{"formula": "B2 TiCo", "sg": "Pm-3m", "xc": "LDA (VWN)", "net magnetic moment per formula unit [μB]": 0.28}
{"formula": "YCuS2", "sg": "P212121, #19", "xc": "DFT-HSE06", "total spin moment per formula unit [μB]": 0.00}
{"formula": "Ag2BaHg2O4", "sg": "P4/nbm", "xc": "DFT-PBE", "magnetic moment per formula unit [μB]": 0.00}
{"formula": "TlSe-type TlInSe2", "xc": "DFT-r2SCAN", "magnetic moment [μB/formula unit]": 0.00}